DFT results

Within r2SCAN + SOC, the potassium molybdenum selenide KMo3Se3 (P63/m) (remark: The undoped crystal's own electrons and holes change the coefficient by 10 μV/K or more up to 10²⁰ per cm³ at 300 K, up to 10²⁰ at 600 K and up to 10²⁰ at 900 K, and the second set's often at heavier doping and lower temperature too. Those values, of which some even have their sign reversed, hang on the overlap, and on giving electrons and holes the same relaxation time. r2SCAN can close a real gap. HSE06 gives these bands no gap) is found to have an intrinsic carrier concentration at 300 K of 4e+19 per cm³, an intrinsic carrier concentration at 600 K of 6.7e+19 per cm³ and an intrinsic carrier concentration at 900 K of 1.1e+20 per cm³.
BeCdGe2P4 (I-4) was studied in r2SCAN + SOC, where its intrinsic carrier concentration at 600 K equals 3e+14 per cm³ and its intrinsic carrier concentration at 900 K equals 4.1e+16 per cm³.